We ran r2SCAN on ScIn2Al (P4/mmm) (remark: metallic, and in good metals electrons carry most of the heat) and found that its electronic thermal conductivity by Wiedemann Franz at 300 K is 60 W/(m K), its bulk over shear modulus is 1.82, its longitudinal sound speed is 4.56 km/s, its transverse sound speed is 2.57 km/s, its mean sound speed is 2.86 km/s, its Debye temperature is 310 K and its minimum lattice thermal conductivity is 0.72 W/(m K). When ZrGa$_{2}$Al (I-4m2, tetragonal) is calculated with r2SCAN, the nearest neighbours (Ga–Al) is 2.75 Å and the nearest neighbours (Zr–Ga) is 2.75 Å.